Calculated properties

| compound | theory | remark | result |
|---|---|---|---|
| bilayer ZrNI | r2SCAN+rVV10 | this method failed a lab check: normal stiffness | interfacial normal stiffness 37.1 GPa/nm |
| bilayer TiOCl | r2SCAN+rVV10 | this method failed a lab check: normal stiffness | interfacial normal stiffness 41.1 GPa/nm |
| AlS homobilayer | r2SCAN+rVV10 | - | interfacial normal stiffness 45.3 GPa/nm; interlayer shear stiffness 11.2 GPa/nm; interlayer gap between outermost atomic planes 3.277 Å |